Computed values

According to DFT-r2SCAN, CeClN (No. 129) has an average Bader charge of Ce of 2.11 e, an average Bader charge of N of -1.37 e and an average Bader charge of Cl of -0.74 e.
According to DFT-r2SCAN, CrV5 (No. 65) has an average Bader charge of V of 0.14 e and an average Bader charge of Cr of -0.71 e.
According to r²SCAN+rVV10, LaPdSb (No. 194) has an average Bader charge of La of 1.61 e, an average Bader charge of Pd of -0.84 e and an average Bader charge of Sb of -0.77 e.
According to r²SCAN+rVV10, Rb3BiPu3Se8 (C2/m) has an average Bader charge of Rb of 0.80 e, an average Bader charge of Bi of 1.20 e, an average Bader charge of Pu of 1.78 e and an average Bader charge of Se of -1.12 e.
At the DFT-r2SCAN level, Cu2Zn5 (No. 15) shows an average Bader charge of Cu of -0.18 e and an average Bader charge of Zn of 0.07 e.
According to DFT-r2SCAN, Ga6PdY (No. 123) has an average Bader charge of Y of 1.67 e, an average Bader charge of Pd of -0.95 e and an average Bader charge of Ga of -0.12 e.
According to DFT-r2SCAN, L12 MnNi3 (No. 221) has an average Bader charge of Mn of 0.68 e and an average Bader charge of Ni of -0.23 e.
At the DFT-r2SCAN level, Al16Fe3Y4 (No. 123) shows an average Bader charge of Y of 1.38 e, an average Bader charge of Fe of -3.05 e and an average Bader charge of Al of 0.23 e.
At the DFT-r2SCAN level, AgLa4MgZn2 (No. 166) shows an average Bader charge of La of 1.06 e, an average Bader charge of Mg of -0.07 e, an average Bader charge of Ag of -1.42 e and an average Bader charge of Zn of -1.36 e.
According to DFT-r2SCAN, CsF6Ga3O6Se2 (No. 186) has an average Bader charge of Cs of 0.94 e, an average Bader charge of Ga of 2.16 e, an average Bader charge of Se of 2.15 e, an average Bader charge of O of -1.17 e and an average Bader charge of F of -0.78 e.
At the r²SCAN+rVV10 level, (NH4)2Pd(C2O4)2·2H2O (No. 14) shows an average Bader charge of N of -1.20 e, an average Bader charge of H of 0.54 e, an average Bader charge of Pd of 0.95 e, an average Bader charge of C of 1.73 e and an average Bader charge of O of -1.20 e.
At the r²SCAN+U+rVV10 level, Br3FeK (No. 62) shows an average Bader charge of K of 0.85 e, an average Bader charge of Fe of 1.25 e and an average Bader charge of Br of -0.70 e.
At the r²SCAN+rVV10 level, C2CuNb4S4 (No. 156) shows an average Bader charge of Cu of 0.56 e, an average Bader charge of Nb of 1.75 e, an average Bader charge of C of -1.90 e and an average Bader charge of S of -0.94 e.
At the r²SCAN+U level, Mn2NbO8Zr (No. 65) shows an average Bader charge of Mn of 1.98 e, an average Bader charge of Zr of 2.68 e, an average Bader charge of Nb of 2.86 e and an average Bader charge of O of -1.19 e.
At the r²SCAN+U level, Cl6KMgPu (No. 163) shows an average Bader charge of K of 0.89 e, an average Bader charge of Mg of 1.75 e, an average Bader charge of Pu of 2.08 e and an average Bader charge of Cl of -0.78 e.
According to DFT-r2SCAN, MgSn(SO4)2 (C2/m) has an average Bader charge of Mg of 1.79 e, an average Bader charge of Sn of 1.63 e, an average Bader charge of S of 4.10 e and an average Bader charge of O of -1.45 e.
At the DFT-r2SCAN level, AsCr2 (No. 129) shows an average Bader charge of Cr of 0.67 e and an average Bader charge of As of -1.34 e.
According to r²SCAN+rVV10, PdSnTe4 (No. 10) has an average Bader charge of Pd of -0.13 e, an average Bader charge of Sn of 0.73 e and an average Bader charge of Te of -0.15 e.
At the r²SCAN+U+rVV10 level, Ag2Cl8KMo (No. 2) shows an average Bader charge of K of 0.89 e, an average Bader charge of Ag of 0.72 e, an average Bader charge of Mo of 2.00 e and an average Bader charge of Cl of -0.54 e.
At the DFT-r2SCAN level, strontium hafnate (No. 74) shows an average Bader charge of Sr of 1.62 e, an average Bader charge of Hf of 2.68 e and an average Bader charge of O of -1.44 e.
According to DFT-r2SCAN, BaFeN2 (No. 15) has an average Bader charge of Ba of 1.48 e, an average Bader charge of Fe of 1.19 e and an average Bader charge of N of -1.33 e.
At the DFT-r2SCAN level, C5FTi6 (No. 12) shows an average Bader charge of Ti of 1.76 e, an average Bader charge of C of -1.93 e and an average Bader charge of F of -0.89 e.
According to r²SCAN+rVV10, Br3F3Tc2 (No. 13) has an average Bader charge of Tc of 1.45 e, an average Bader charge of Br of -0.31 e and an average Bader charge of F of -0.65 e.
According to r²SCAN+rVV10, Ag2Cl8PbSr (No. 2) has an average Bader charge of Ag of 0.85 e, an average Bader charge of Sr of 1.65 e, an average Bader charge of Pb of 1.38 e and an average Bader charge of Cl of -0.59 e.